1. Sr₂ZrPbO₆ (Fm-3m, no. 225): MACE-MPA-0 (machine-learned potential) volume of the conventional unit cell (40 atoms) 607.9 Å³
2. AlB2-type scandium diboride (P6/mmm, no. 191): GGA-PBE volume of the conventional unit cell (3 atoms) 30.15 Å³
3. Zr₂TiS₆ (P-3m1, no. 164): GGA-PBE volume of the conventional unit cell (Z = 1) 166.9 Å³
4. NbFeIr6 (P-6m2): GGA-PBEsol (remark: not the ground state) volume of the conventional unit cell (Z = 1) 112.6 Å³
5. ordered In₀.₅Ga₀.₅Se (R3m, no. 160): DFT-LDA volume of the conventional unit cell (hexagonal axes) 309.4 Å³, number of atoms in the cell 12, volume per atom 25.78 Å³
6. TaCo₃ (I4/mmm, no. 139): MACE-MPA-0 (machine-learned potential) volume of the conventional unit cell 196.7 Å³, number of formula units Z 4
7. TaSi₄C₅ (R3m, no. 160): GGA-PBEsol volume of the conventional unit cell (hexagonal axes) 332.0 Å³, number of atoms in the cell 30, volume per atom 11.07 Å³
8. Hf₃Bi₂N₂ (R-3m, no. 166): r²SCAN volume of the conventional unit cell (hexagonal axes, Z = 3) 393.5 Å³
9. Y₂AuSn (Amm2, no. 38): r²SCAN volume of the conventional unit cell (Z = 2) 208.3 Å³, volume per atom 26.04 Å³
10. Zr2Ru3NiSi2Ge (Amm2): HSE volume of the conventional unit cell (18 atoms) 268.9 Å³, volume per atom 14.94 Å³
11. GeSi5N8 (I-4): r²SCAN volume of the conventional unit cell 275.1 Å³, number of atoms in the cell 28, volume per atom 9.823 Å³
12. BaTi₂As₂O (P4/mmm, no. 123): r²SCAN volume of the conventional unit cell (6 atoms) 121.0 Å³
13. KZnP (P6₃/mmc, no. 194): MACE-MPA-0 (machine-learned potential) volume of the conventional unit cell 152.7 Å³, number of formula units Z 2
14. Pb₂Cu₂CoO₂S₂ (I4/mmm, no. 139): GGA-PBEsol volume of the conventional unit cell 276.5 Å³, number of atoms in the cell 18, volume per atom 15.36 Å³
15. La₃Zn₂Ga (Cmmm, no. 65): r²SCAN volume of the conventional unit cell 319.8 Å³, number of atoms in the cell 12, volume per atom 26.65 Å³
16. osmium tetraphosphide (C222₁, no. 20): r²SCAN volume of the conventional unit cell 312.6 Å³, number of formula units Z 4, volume per atom 15.63 Å³
17. TiMo (Pmmn): r²SCAN volume of the conventional unit cell 256.0 Å³, number of atoms in the cell 16
18. Lu₂CoAl₃ (P6₃/mmc, no. 194): r²SCAN volume of the conventional unit cell (12 atoms) 212.6 Å³
19. HfTaN3 (Pnma): HSE06+D3 volume of the conventional unit cell 203.2 Å³, number of formula units Z 4, volume per atom 10.16 Å³
20. ordered Sn₀.₀₆₂₅Ge₀.₀₆₂₅Si₀.₈₇₅ (P-42m, no. 111): GGA-PBEsol volume of the conventional unit cell 335.3 Å³, number of atoms in the cell 16
21. Mn₂CrO₆ (P4₂/mnm, no. 136): r²SCAN volume of the conventional unit cell 166.1 Å³, number of formula units Z 2
22. GeBi₂SeTe₃ (Imm2, no. 44): PET-OMAD-S (machine-learned potential) volume of the conventional unit cell 443.5 Å³, number of atoms in the cell 14
23. TaNb₂Mo₃Co₇ (R3m, no. 160): GGA-PBEsol volume of the conventional unit cell (hexagonal axes, 39 atoms) 495.8 Å³, volume per atom 12.71 Å³
24. Zr₂AgCuSi₄ (P-4m2, no. 115): PET-OMat-S (machine-learned potential) volume of the conventional unit cell 130.7 Å³, number of formula units Z 1, volume per atom 16.33 Å³
25. WCu₅ (P6₃22, no. 182): CHGNet 0.3.0 (machine-learned potential) volume of the conventional unit cell (12 atoms) 151.4 Å³, volume per atom 12.62 Å³
26. NbWMo₂Si₂Ge₆ (Imm2, no. 44): GGA-PBEsol volume of the conventional unit cell 353.9 Å³, number of atoms in the cell 24, volume per atom 14.75 Å³
27. TiCoIrAl (Pmmm, no. 47): GGA-PBEsol volume of the conventional unit cell (4 atoms) 52.73 Å³
28. K3Ag3As2 (R-3m): HSE (remark: doubtful: two programs disagree under PBEsol) volume of the conventional unit cell (hexagonal axes) 684.3 Å³, number of atoms in the cell 24
29. Si₃C (P-4m2, no. 115): r2SCAN+rVV10 volume of the conventional unit cell (Z = 1) 58.51 Å³
30. Na2AlBO4 (I-4): HSE volume of the conventional unit cell 165.4 Å³, number of atoms in the cell 16
31. CaCdPCl (Pmm2, no. 25): RPBE volume of the conventional unit cell 102.4 Å³, number of atoms in the cell 4
32. LaSc5O9 (Cm): PET-MAD-S 1.6 (machine-learned potential) volume of the conventional unit cell 360.0 Å³, number of formula units Z 2